formula & theory & result \\
\hline
tetragonal chromium dioxide (110) deposited on cubic cadmium selenide (110) & r2SCAN+rVV10 & minimum interfacial distance 2.21 Å; interfacial dipole 0.00232 eV \\
trigonal BaMg$_2$P$_2$(0001) deposited on rhombohedral lanthanum aluminate (01$\bar{1}$2) & r2SCAN+rVV10 & minimum interfacial distance 1.90 Å \\